Computed values

Formula  Symmetry  Method  Result
rhombohedral Ca-Pd-Au compound Ca8PdAu4  R-3m  DFT (r2SCAN)  unit cell volume (hexagonal axes) 1229 Å³; number of atoms in the cell 39
trigonal SbSe  P-3m1  vdW-DF-cx  unit cell volume 326.0 Å³; number of formula units Z 6
YGaO3  R32  MACE-MPA-0 (machine-learned potential)  unit cell volume (hexagonal axes, Z = 6) 374.2 Å³
rhombohedral Ta2WB6 (tantalum tungsten boride)  R-3m  WC  unit cell volume (hexagonal axes) 242.1 Å³; number of atoms in the cell 27
CaMgSb  I4/mmm  DFT (PBEsol)  unit cell volume (12 atoms) 312.9 Å³; volume per atom 26.08 Å³
triclinic Y4SeS4  P-1  DFT (PBEsol)  unit cell volume 210.7 Å³; number of formula units Z 1
monoclinic BiMoO3 (bismuth molybdenum oxide)  P21/c  r2SCAN+rVV10  unit cell volume 285.4 Å³; number of formula units Z 4
Mg3Rh4Bi  R-3m  DFT (r2SCAN)  unit cell volume (hexagonal axes, Z = 3) 376.3 Å³; volume per atom 15.68 Å³
Ca2Pt2Ge3  Cmcm  DFT (r2SCAN)  unit cell volume (Z = 4) 545.7 Å³
hexagonal Zr-Ti-Ga compound Zr3Ti2Ga3  P63/mcm  DFT (r2SCAN)  unit cell volume (16 atoms) 298.9 Å³
hexagonal SrCuP (strontium copper phosphide)  P63/mmc  r2SCAN-L  unit cell volume 124.1 Å³; number of atoms in the cell 6
trigonal GeSi4C4Sn  P3m1  GFN1-xTB (tight binding)  unit cell volume 134.0 Å³; number of formula units Z 1
Ba2PmPaS6  P21/c  r2SCAN+rVV10  unit cell volume (20 atoms) 566.0 Å³
rhombohedral Pb2TeI2  R-3m  DFT (LDA)  unit cell volume (hexagonal axes) 545.7 Å³; number of atoms in the cell 15
In3GaSe4  R3m  HSE06+D3(BJ)  unit cell volume (hexagonal axes) 646.7 Å³; number of formula units Z 3
Pb2SnZr3O9  P4/mmm  DFT (r2SCAN)  unit cell volume (Z = 1) 215.6 Å³
tetragonal HfSnO4 (hafnium tin oxide)  I-4m2  DFT (PBEsol)  unit cell volume 167.1 Å³; number of formula units Z 2; volume per atom 13.92 Å³
cubic Co4AgSe8 (cobalt silver selenide)  F-43m  PET-OMat-S (machine-learned potential)  unit cell volume (Z = 4) 1048 Å³
hexagonal boron phosphide  P-6m2  rev-vdW-DF2  unit cell volume 64.34 Å³; number of formula units Z 2; volume per atom 16.08 Å³
tetragonal Cs2CuMnI6 (cesium copper manganese iodide)  I4/mmm  DFT (PBEsol)  unit cell volume (Z = 2) 728.7 Å³; volume per atom 36.43 Å³
tetragonal Ir-Pd compound Ir4Pd5  I4/mmm  DFT (PBEsol)  unit cell volume 262.1 Å³; number of atoms in the cell 18
C8H12BClN4Se2Zn  P-1  r2SCAN+rVV10  unit cell volume 637.4 Å³; number of formula units Z 2; volume per atom 10.99 Å³
Y2AuIn  Fm-3m  DFT (r2SCAN)  unit cell volume 399.8 Å³; number of atoms in the cell 16; volume per atom 24.99 Å³
hexagonal HgSiO2  P6/mmm  DFT (r2SCAN)  unit cell volume (Z = 4) 306.9 Å³